First-principles data

## orthorhombic Ba2LaCu3O7, -1% biaxial strain in the (001) plane
DFT-PBEsol results
remark: doubtful
energy relative to the unstrained structure: 2.780 meV per atom
mean in-plane normal stress in the tension-positive convention: -2.919 GPa

## MoSSe, sheet, +2% biaxial strain in its plane
GFN1-xTB (tight binding) results
energy relative to the unstrained structure: 7.757 meV per atom
average in-plane stress σ2D (+ tensile, − compressive): 1.879 N/m

## rock-salt ScN (Fm-3m), -2.4% biaxial strain in the (001) plane
DFT-r2SCAN results
energy relative to the unstrained structure: 21.06 meV per atom
mean in-plane normal stress in the tension-positive convention: -13.10 GPa

## bct In, +0.5% biaxial strain in the (110) plane
PET-OMAD-S (machine-learned potential) results
remark: doubtful
energy relative to the unstrained structure: 0.017 meV per atom
mean in-plane normal stress in the tension-positive convention: 0.024 GPa

## cubic Rb2S, +1.5% uniaxial strain along [001]
PET-MAD-S 1.6 (machine-learned potential) results
energy relative to the unstrained structure: 0.681 meV per atom
uniaxial normal stress (compression negative): 0.382 GPa

## ordered Ge0.5Si0.5C (P-4m2), -1% biaxial strain in the (100) plane
PET-OMat-S+D3(BJ) (machine-learned potential) results
energy relative to the unstrained structure: 3.451 meV per atom
mean in-plane normal stress in the tension-positive convention: -5.062 GPa

## Cd4ZnSe4Te (R3m), -1% uniaxial strain along [0001]
DFT-PBE results
energy relative to the unstrained structure: 0.631 meV per atom
uniaxial normal stress (compression negative): -0.597 GPa

## antifluorite Na2Se, -1% uniaxial strain along [001]
MS2 results
energy relative to the unstrained structure: 0.373 meV per atom
uniaxial normal stress (compression negative): -0.408 GPa

## LaSc2S4I (P4/mmm), -3% uniaxial strain along [100], other dimensions held
DFT-PBEsol results
energy relative to the unstrained structure: 7.585 meV per atom
uniaxial normal stress (compression negative): -2.605 GPa

## SiC (P3m1), +1% uniaxial strain along [1-100]
PET-OMAD-S (machine-learned potential) results
energy relative to the unstrained structure: 1.486 meV per atom
uniaxial normal stress (compression negative): 4.294 GPa

## fcc Cu, +1.6% biaxial strain in the (001) plane
DFT-PBE results
remark: doubtful
energy relative to the unstrained structure: 1.036 meV per atom

## Mg2Si (Fm-3m), +2.4% uniaxial strain along [111]
PET-OMat-S (machine-learned potential) results
energy relative to the unstrained structure: 3.889 meV per atom
uniaxial normal stress (compression negative): 2.286 GPa

## pyrophanite (MnTiO3), +2.25% shear strain between [1-100] and [11-20]
PET-OMat-S (machine-learned potential) results
energy relative to the unstrained structure: 1.275 meV per atom
shearing stress (τ): 1.594 GPa

## InAl2PAs2 (I-4m2), +1.5% biaxial strain in the (001) plane
PET-OMat-S (machine-learned potential) results
energy relative to the unstrained structure: 3.122 meV per atom
mean in-plane normal stress in the tension-positive convention: 1.339 GPa

## half-Heusler HfPtGe, +1.6% uniaxial strain along [001]
PET-MAD-S 1.6+D3(BJ) (machine-learned potential) results
energy relative to the unstrained structure: 1.565 meV per atom
uniaxial normal stress (compression negative): 1.630 GPa

## Au (Fm-3m), +2% biaxial strain in the (001) plane
DFT-PBEsol results
remark: doubtful
energy relative to the unstrained structure: 0.758 meV per atom